Computed values

At the DFT (r2SCAN) level, rhombohedral BaGeF6 (R-3) shows a softest optical mode frequency at q = 0 (negative if unstable) of 74.88 cm^-1, a mean electronic dielectric constant ε∞ of 2.130, a long-wavelength refractive index n∞ averaged over polarisation directions of 1.460 and a linear birefringence (e-ray index minus o-ray index) of 0.001.
According to r2SCAN with HSE06 band edges, a substitutional oxygen impurity at the nitrogen site (O_N) in antiperovskite Ca3BiN (Pm-3m) (at the chemical potential limit most favorable to the defect) has an E_form (EF at midgap) of -0.52 eV.
According to r2SCAN+rVV10 with HSE06 band edges, a tellurium antisite on the selenium site (Te_Se) in tetradymite-type Sb2Te2Se (at the chemical potential limit most favorable to the defect) has a formation energy in the 0 charge state with the Fermi level at the valence band maximum of 0.14 eV.
According to DFT (r2SCAN), Na2GaAs2 (C2/m) has a solar-weighted absorptance of an optically thick sample of 66 %, a visible transmittance T_vis at a film thickness of 10 nm of 46 %, a width of the energy range where the principal components of Re ε differ in sign of 0.74 eV and an average imaginary part of the interband relative permittivity (800–2500 nm) of 2.3.
At the hybrid DFT (HSE06) level, monoclinic Sb2S5 (P2_1) shows a calculated direct band gap of 2.07 eV.
According to hybrid DFT (HSE06), tetragonal K5AgO2S (P4/mmm) (keeping the K5AuO2S lattice) (remark: without LO-TO splitting) has a top zone-centre optical mode of 554 cm^-1.
At the AMSET without the carriers' screening of phonons (r2SCAN's bands fitted to HSE06's, with spin-orbit coupling) level, Cs2KBi (P63/mmc) (temperature: 600, bands: hse06, carriers: holes, doping: 19) shows a p-type carrier mobility at 600 K computed with AMSET of 1 cm² V⁻¹ s⁻¹, a μh (AMSET, 600 K, second-best axis) of 0.0 cm² V⁻¹ s⁻¹, a POP share of the total hole scattering rate at 600 K (pure crystal) of 90 %, a Fröhlich scattering rate for holes in the pristine material at 600 K of 591.1 per ps, a hole drift mobility μ computed using AMSET at a carrier density of 10¹⁹ cm⁻³ and 600 K of 0.0 cm² V⁻¹ s⁻¹ and a hole conductivity σp from AMSET (10¹⁹ holes/cm³, 600 K) of 17 S/cm.
According to DFT (r2SCAN), trigonal Zr16N17 (zirconium nitride) (P-3m1) has a minimum plasma frequency over all directions of 0.68 eV, a largest plasma energy ħω_p along any direction of 5.62 eV, a plasma energy along the a direction of 5.62 eV, an unscreened plasma frequency along b of 5.62 eV, an ωp,c of 0.68 eV and an rms group velocity of electrons at the Fermi energy of 6.00 10⁵ m/s.
According to r2SCAN+U, tetragonal Cs3MnF5 (cesium manganese fluoride) (I4/mcm) has an antiferromagnetic transition temperature of 0.64 K, a magnetic transition temperature (MFA) of 0.88 K, an asymptotic Curie temperature of -0.72 K, a magnon bandwidth of 0.095 meV and a highest magnon speed of 0.048 km s⁻¹.
At the vdW-DF level, the (001) surface of Sc4In2O (I4/mmm) (22.6 Å film) (remark: doubtful) shows a work function φ of 3.1 eV.
At the DFT (r2SCAN) level, orthorhombic Y3NbO7 (yttrium niobium oxide) (Cmcm) (+1.6% isotropic strain within the (001) plane) shows a cell volume per atom of 13 A^3/atom.
According to DFT (PBEsol), rhombohedral In2Al3AsSb4 (R3m) has a formation energy of -0.1 eV per atom.
According to r2SCAN with HSE06's shift, amorphous Si31Te69 (remark: a learned potential made the glass) has a n (λ = 1550 nm) of 2.976.
At the r2SCAN with HSE06 band edges level, a substitutional aluminum impurity at the zinc site (Al_Zn) in monoclinic Li3Zn2SbO6 (C2/m) (remark: further charges may be stable) shows a no. of unpaired electrons for defect charge +1 of 0.00 and a no. of unpaired electrons for defect charge 0 of 1.
At the HSE06, intrinsic part, bands filled at 300 K level, AgBi5Te2 (P-3m1) shows a σSH (HSE06) of 472 ħ/e S/cm and a HSE06 spin Hall conductivity with spin polarization parallel to the spin current of 154 ħ/e S/cm.
According to r2SCAN with HSE06 band edges, a substitutional magnesium impurity at the holmium site (Mg_Ho) in monoclinic Ba2Ho(BO3)2Cl (P2_1/m) (remark: further charges may be stable) has an emission FWHM at 300 K for electron capture in charge state 0 of 0.78 eV.